Computed values

formula  method  remark  result
cubic cesium hydride (110)/cubic lanthanum hafnate (110)  r²SCAN+rVV10  -  W$_{sep}$ 0.67 J/m^2; shortest interatomic distance across the interface 2.01 Å; interface dipole (ID) -0.90 eV
2D heterostructure indium monoselenide/PtTeS  r²SCAN+rVV10 with HSE06 band edges  this method failed a lab check: barrier for holes  valence band offset (PtTeS relative to InSe) 0.080 eV